Computed values

When cubic ordered Mg<sub>0.125</sub>Zn<sub>0.875</sub>Co<sub>2</sub>S<sub>4</sub> (P-43m) is calculated with DFT (r2SCAN), the unit cell volume is 885.9 Å³ and the number of atoms in the cell is 56.
When AgBiO3 (C2/m) is calculated with BEEF-vdW, the conventional cell volume (Z = 4) is 328.2 Å³.
We ran r2SCAN+D3(BJ)-ATM on Rb3Li2I5 (Immm) and found that its volume of the unit cell (20 atoms) is 755.3 Å³.
When Ti2GaSnC (R3m) is calculated with DFT (r2SCAN), the volume of the conventional unit cell (hexagonal axes, Z = 3) is 238.9 Å³.